Calculated properties

1. Sn2Co3Hf2 (space group R3m, No. 160): r²SCAN largest spin moment within a sphere 1.39 μB
2. Ag2CrO2(PO4) (space group C2/m), (201) surface, ending in Ag2O over 3 O: r²SCAN surface energy 0.30 J/m²
3. AlAgPd2 (space group P4/mmm, No. 123): GGA-PBEsol bulk modulus 159 GPa
4. V9O22 (space group P21/m): r²SCAN+U shear modulus 41.2 GPa, Young's modulus 104 GPa, Poisson ratio 0.26, density 3.54 g/cm³, hydrostatic bulk modulus 61.9 GPa, universal anisotropy index 1.4
5. GaRu2Ca2 (space group Immm, No. 71): r²SCAN reflectance (450 nm) 50 %, reflectance (550 nm) 54 %, reflectance (633 nm) 52 %, reflectance (650 nm) 52 %
6. Cu4Zr3Si4 (space group Immm, No. 71), (100)-oriented surface, terminated by Cu4Zr3Si4 over Cu4Zr3Si4: r²SCAN outer atoms move out from slab middle (Si) 0.10 Å, outer atoms move out from slab middle (Cu) -0.04 Å
7. a-SiO0.8N0.8/1L WSe2 interface: r²SCAN with hybrid band edges (remark: a learned potential made the glass; this method failed its lab check) electron barrier 1.85 eV, hole barrier 2.815 eV
8. Pnnm PtGe2(110) on C2/m BaBiO3(111): r²SCAN+rVV10 (remark: this method failed a lab check: work of separation) work of separation 1.71 J/m²
9. Sn2In3RuY3 (space group P-62m, No. 189): r²SCAN resistivity times mean free path along worst axis 60.8 ×10⁻¹⁶ Ω m²
10. Tb2SiO4Se (space group Pbcm, No. 57): r²SCAN isochoric specific heat at 298 K 0.308 J/(g K)
11. Cd2Cs2SeS2 (space group C2/m, No. 12): r²SCAN+rVV10 electron density of states mass 0.29 m_e, effective density of conduction states at 300 K 3.9e+18 per cm³, distance to the next conduction band 1.45 eV, hole mass 1.4 m_e, hole density of states mass 3.7 m_e, effective density of valence states at 300 K 1.8e+20 per cm³
12. ZnBa2P2 (space group Ibam, No. 72): r²SCAN+rVV10 bulk modulus 47 GPa
13. TcBaO3 (space group Pm-3m, No. 221): r²SCAN volume 13.1 Å³ per atom
14. PtPd2Ti (space group Cmcm, No. 63): r²SCAN plasma frequency 2.69 eV, rms Fermi velocity 3.68 ×10⁵ m/s, resistivity times mean free path 31.3 ×10⁻¹⁶ Ω m², lowest plasma frequency 2.38 eV, highest plasma frequency 3.01 eV, resistivity times mean free path along best axis 19.5 ×10⁻¹⁶ Ω m²
15. Al2MgSi2 (space group P-3m1, No. 164): r²SCAN electrons per atom (filled shells, Al 3p) 2.0, band centre from the Fermi level (filled shells, Al 3p) -5.08 eV, electrons per atom (filled shells, Si 3p) 3.6, band centre from the Fermi level (filled shells, Si 3p) -3.15 eV
16. PbGeAs2 (space group I-42d, No. 122), on the lattice of CdGeAs2: r²SCAN lowest optical phonon at the zone centre (negative if imaginary) -71.25 cm⁻¹
17. brushite (CaHPO4·2H2O): r²SCAN and r²SCAN+rVV10 refractive indices for light polarised (at θ = 27° from z and φ = 180° from x) 1.568, refractive indices for light polarised (at θ = 63° from z and φ = 0° from x) 1.572, refractive indices for light polarised (along b) 1.579 [experiment: refractive index = 1.546 (brushite, at 589 nm, single listed index)]
18. VO(PO4) (vanadium oxyphosphate) (space group P4_2/mbc, No. 135): r²SCAN shifted to the HSE06 gap refractive index at long wavelengths 1.94, electronic permittivity 3.76, refractive index at 589 nm 2.01, birefringence at long wavelengths 0.003, birefringence at 589 nm 0.026, Abbe number 16
19. SnMnMgLaO6 (space group Pc, No. 7), 119Sn Mössbauer spectroscopy: r²SCAN isomer shift against CaSnO3 or SnO2 (Sn) 0.21 mm/s, quadrupole splitting (Sn) 0.76 mm/s, field gradient Vzz (Sn) -9.04 ×10²¹ V/m², field gradient's asymmetry (Sn) 0.27
20. K2Ca4Si8O21 (space group P-1): r²SCAN Debye mean of the sound speeds 4.28 km/s, highest sound speed in any direction 7.62 km/s, lowest sound speed in any direction 3.42 km/s, acoustic impedance of a polycrystal 18.7 MRayl, least lattice thermal conductivity at 300 K by Cahill's model 1.16 W/(m K)
21. Mo4Y2O15 (space group P2_1/c, No. 14), cobalt atom occupying a molybdenum lattice site, site 4e at 0.12 0.1 0.16: HSE06 transition level above valence band (+2/+1) 1.19 eV, transition level below conduction band (+2/+1) 3.61 eV, transition level above valence band (+1/-1) 2.02 eV, transition level below conduction band (+1/-1) 2.78 eV, transition level above valence band (-1/-2) 2.73 eV, transition level below conduction band (-1/-2) 2.07 eV
22. Au5Rb7O2 (space group Immm, No. 71): HSE06 calculated band gap 1.60 eV
23. C10H9Mo2N3O8 (space group P-1, No. 2): r²SCAN+rVV10 energy above hull 199 meV/atom, cohesive energy 5.26 eV/atom, density 2.43 g/cm³
24. UK3Cl6 (space group P2_1/c, No. 14): r²SCAN+U other spins edge below the valence band top 3.38 eV, other spins edge above the conduction band bottom 0.09 eV
25. ThOTe (thorium oxytelluride) (space group P4/nmm, No. 129): r²SCAN elastic constant (C11) 165 GPa, elastic constant (C12) 35.2 GPa, elastic constant (C13) 17.2 GPa, elastic constant (C33) 16.2 GPa, elastic constant (C44) 20.2 GPa, elastic constant (C66) 59.1 GPa
26. Ni8Ge2P (space group Immm, No. 71): r²SCAN colour CIELAB (L*) 79, colour CIELAB (a*) 0.00, colour CIELAB (b*) 9, colour CIELAB (C*) 9
27. V3NiP2 (space group Pmc21): r²SCAN states at the Fermi level 0.62 per eV per atom
28. Be2Cd3STe4 (space group Cm, No. 8): HSE06 bulk modulus 49 GPa
29. Pt5Ta (space group Cmmm, No. 65): r²SCAN density 20.59 g/cm³, mean distance to the nearest neighbour 2.738 Å, lattice constant a 3.931 Å, lattice constant b 11.84 Å, lattice constant c 4.009 Å, mean distance from the Pt site to its 12 nearest neighbours 2.808 Å
30. Zn2Pd4ZrMg (space group P4/mmm, No. 123): r²SCAN (remark: metallic, and in good metals electrons carry most of the heat) bulk over shear modulus 5.17, longitudinal sound speed 4.44 km/s, transverse sound speed 1.74 km/s, mean sound speed 1.98 km/s, Debye temperature 236 K, minimum lattice thermal conductivity 0.71 W/(m K)
31. Ga2Rh3V (space group P4/mmm, No. 123): HSE06 (remark: doubtful: it includes the strain energy of another functional's geometry) formation energy -0.77 eV per atom
32. Li5NBr2 (space group Immm, No. 71), (011)-oriented surface, terminated by LiBr over Li: r²SCAN calculated gap at face 2.44 eV